DFT results

Cr2Al (I4/mmm) by r2SCAN meta-GGA (remark: The state that began with all its spins parallel has lost its moments, and lies 279 meV per spin above this order in r2SCAN, which is far less than parallel spins do in the model. So its spins don't follow the model, and none of these values can be relied on; may be wrong, to judge by measurements) -> Néel temperature T_N 2340 K, mean-field critical temperature 3330 K, θ_CW -2730 K, magnon bandwidth 728 meV, highest magnon speed 160 km s⁻¹; vs expt.: Néel temperature = 663 K